First-principles data

BaSi7P10 [No. 1]
functional: r²SCAN
highest phonon frequency: 538 cm-1
highest longitudinal phonon frequency at gamma: 535 cm-1
mean phonon frequency: 302 cm-1
Debye temperature of the mean phonon frequency: 579 K
widest phonon gap: 27 cm-1
zero point energy: 56.1 meV/atom

Mg4TeSe3 [No. 160]
functional: r²SCAN+rVV10
electron effective mass: 0.22 electron masses

aluminum selenite [No. 176], at 600 K
functional: r²SCAN
cubic forces at classical thermal displacements percent of harmonic: 20
four phonon percent of heat carrying phonons scattering: 18
tunnelling percent of conductivity: 18

NiNbZrP [No. 11]
functional: r²SCAN
plasma frequency: 3.02 eV
rms Fermi velocity: 2.83 ×10⁵ m/s
resistivity times mean free path: 17.0 ×10⁻¹⁶ Ω m²
lowest plasma frequency: 1.99 eV
highest plasma frequency: 4.11 eV
resistivity times mean free path along best axis: 9.46 ×10⁻¹⁶ Ω m²

CaFr2At4 [No. 139]
functional: r²SCAN+rVV10 shifted to the HSE06 gap
onset of direct absorption at 1 per μm: 3.81 eV
theoretical onset above band gap: 0.15 eV
onset of direct absorption at 10 per μm: 4.64 eV
direct absorption at 589 nm: 0.00 per μm
efficiency of an ideal solar cell 0.5 μm thick by direct absorption: 0.2 %

In3AgTl2F12 [No. 166]
functional: HSE06
theoretical least direct gap: 4.97 eV
theoretical band gap with spin-orbit coupling: 4.86 eV
theoretical least direct gap with spin-orbit coupling: 4.90 eV

KInTe2O6 [No. 62], on the r2SCAN structure
functional: G0W0@PBE
theoretical band gap: 4.79 eV

InBi2O4F [No. 12], +0.8% biaxial strain in the (001) plane
functional: PBEsol+D3(BJ)
energy relative to the unstrained cell: 1.126 meV/atom
mean in-plane stress, positive in tension: 1.603 GPa

Ca2GeS3 [No. 15]
functional: LDA
transverse speed of sound in a polycrystal: 3.344 km/s
elastic Debye temperature: 401.4 K

GdCsP4O12 [No. 14], at 600 K
functional: r²SCAN
lattice thermal conductivity (a): 0.78 W/(m K)
lattice thermal conductivity (b): 0.87 W/(m K)
lattice thermal conductivity (c): 1.1 W/(m K)

Ce4GePo3 [No. 139]
functional: r²SCAN+rVV10
remark: One compound that might be among its lowest competing phases, Ce10Po19 (structure by analogy, space group P4_2/n, with 58 atoms in its primitive cell), went uncalculated, so the energy above the hull may be too low
energy above hull: 48 meV/atom

CePd2As2 [I4/mmm]
functional: r²SCAN
states at the Fermi level per eV per atom of its element (Ce 5d): 0.31
states at the Fermi level per eV per atom of its element (Ce 4f): 0.35
states at the Fermi level per eV per atom of its element (Pd 4d): 0.17
states at the Fermi level per eV per atom of its element (As 4s): 0.031
states at the Fermi level per eV per atom of its element (As 4p): 0.20

Pd(001) on LiNbO3(11−20) (lithium niobate structure)
functional: r²SCAN+rVV10
remark: this method failed a lab check: a work of adhesion's change between two substrates
work of separation: 1.09 J/m²
work of adhesion (at most twice the metal's surface energy): 1.09 J/m²
contact angle: 119 degrees

SnCuAu2 [No. 160], -1.5% biaxial strain in the (10-10) plane
functional: vdW-DF-cx
density of states within about 0.2 eV of the Fermi level: 0.357 states/eV per atom
mean Fermi velocity: 9.374 10⁵ m/s
mean in-plane stress, positive in tension: -0.480 GPa

RbIF6 [No. 148]
functional: r²SCAN shifted to the HSE06 gap
onset of direct absorption at 1 per μm: 5.26 eV
theoretical onset above band gap: 0.05 eV
onset of direct absorption at 10 per μm: 5.26 eV
direct absorption at 589 nm: 0.00 per μm
efficiency of an ideal solar cell 0.5 μm thick by direct absorption: 0.0 %

NiFeLa [No. 74]
functional: r²SCAN
electrons per atom (filled shells, La 5d): 2.6
band centre from the Fermi level (filled shells, La 5d): -2.47 eV
electrons per atom (filled shells, La 4f): 0.2
band centre from the Fermi level (filled shells, La 4f): -1.71 eV
electrons per atom (filled shells, Ni 3d): 8.8
band centre from the Fermi level (filled shells, Ni 3d): -2.07 eV